DFT results

With r2SCAN, we obtain for C10H6Cl2N2S2 (P-1) (at 2 GPa) a theoretical smallest valence-to-conduction band gap at the same k-point of 2.638 eV.

Calculations on tetragonal SrCaO2 (I41/amd) with HSEsol yield a theoretical smallest valence-to-conduction band gap at the same k-point of 4.919 eV.